Simulation summary

At the SevenNet-0 (machine-learned potential) level, MgCdZn3S5 (space group R3m) shows a conventional cell volume (hexagonal axes) of 657.9 Å³ and a number of formula units Z of 3.
At the HISS level, Sc2PSb (space group P4/mmm) shows a cell volume (4 atoms) of 88.31 Å³.
According to DFT-PBEsol, SrSi2 (space group P4132) has a unit cell volume of 273.7 Å³ and a number of atoms in the cell of 12.
At the PET-MAD-S 1.6+D3(BJ) (machine-learned potential) level, GeC (germanium carbide) (space group P3m1) shows a cell volume V (28 atoms) of 330.5 Å³ and a volume per atom of 11.80 Å³.
According to DFT-r2SCAN, HfNbSn (space group I4/mmm) has a unit-cell volume of 250.6 Å³ and a number of formula units Z of 4.
At the DFT-PBEsol level, Mn3Pt3Ni2 (space group P4mm) (remark: not the ground state) shows a unit cell volume of 105.4 Å³ and a number of formula units Z of 1.
According to DFT-r2SCAN, Ca2CdSi (space group Fm-3m) has a cell volume of 400.0 Å³ and a number of formula units Z of 4.
At the DFT-r2SCAN level, Li3Cu2Ag4Ga3 (space group I4/mmm) shows a cell volume of 349.2 Å³, a number of formula units Z of 2 and a volume per atom of 14.55 Å³.
According to r2SCAN+rVV10, Ba2InGa2As4 (space group C2/m) has a unit cell volume of 472.5 Å³ and a number of atoms in the cell of 18.
According to DFT-HSE06, In2TeMoO8 (space group Cmmm) has a volume of the unit cell (24 atoms) of 290.0 Å³.
According to DFT-r2SCAN, PdGeTe (space group P213) has a cell volume (Z = 4) of 253.3 Å³ and a volume per atom of 21.11 Å³.
According to DFT-PBEsol, Cs4SnGeICl11 (space group Cm) has a unit-cell volume of 1138 Å³ and a number of formula units Z of 2.
According to MACE-MPA-0+D3(BJ) (machine-learned potential), BaSrHf2O6 (space group Cmcm) has a volume of the conventional unit cell (40 atoms) of 567.9 Å³.
At the PET-MAD-S 1.6+D3(BJ) (machine-learned potential) level, CaAl2Si2-type BaMg2As2 shows a unit-cell volume (Z = 1) of 132.8 Å³ and a volume per atom of 26.56 Å³.
At the DFT-PBE level, TmRu3B2 (space group P6/mmm) shows a unit cell volume (6 atoms) of 78.54 Å³.
According to DFT-PBEsol, NdPt2Zn3 (space group P6/mmm) has a cell volume of 103.9 Å³, a number of formula units Z of 1 and a volume per atom of 17.31 Å³.